First-principles data

compound  symmetry  theory  result
CSi3  P3m1  LAK  cell volume V (8 atoms) 120.7 Å³
ordered CaZn0.75Hg0.25As  P1  HSE06  cell volume V 285.5 Å³; number of atoms in the cell 12